K3Na2Sr3Nb4Mo4O24 (P-43m, No. 215); PBEsol+DMFT at 600 K, paramagnetic; mass enhancement by DMFT 1.50; electronic heat capacity coefficient γ by DMFT, per formula unit 44.8 mJ/(mol K²); largest instantaneous local moment along one axis by DMFT 1.73 μB; paramagnet's largest lasting local moment along one axis by DMFT 0.50 μB; paramagnet's gap by DMFT 0.0 eV